Crystal	Symmetry	Case	lab value	Method	Calculated band gap Eg [eV]
V4W4Mo3	C2/m	-	-	r2SCAN	0.00
MnAl3Sb3Se	R3m	-	-	HSE06	1.67
RbKPbF6	P-31c	-	-	HSE06	5.87
L12 FePd3	Pm-3m	-0.8% uniaxial deformation along [110]	unstrained FePd3 (Pm-3m): band gap 0 eV (a metal, no gap)	PBEsol	0.00
YNiRhGe2	I-4m2	-	-	HSE06	0.00
Sr10Mg4FeMo5O30	P-1	-	-	r2SCAN+U	0.77
BaSbAs	Pm	-	-	HSE06	0.00
AgZn2InS4	I-42m	-	Ag0.5In0.5ZnS2 (alloy): optical gap 1.95 eV (solid solution of ZnS and AgInS2)	GW (G0W0@r2SCAN)	2.30